{"formula": "monoclinic Ca4GeS5", "sg": "P21/m, monoclinic", "xc": "r2SCAN+rVV10", "net magnetic moment per formula unit [μB]": 0.00}
{"formula": "orthorhombic S4Sc2Sr", "sg": "Cmcm, orthorhombic", "xc": "DFT-HSE06", "net moment [μB per formula unit]": 0.00}